TaGe2 in P6_422, hexagonal, lattice parameters set to TaSi2 values
functional: DFT (r2SCAN)
lowest zone-center optical phonon frequency (negative if imaginary): 90.61 cm⁻¹

AgTe2 in Pa-3, cubic
functional: r2SCAN+rVV10
real part of the dielectric function at 633 nm: 7.3
dielectric loss factor ε″ at 633 nm wavelength: 11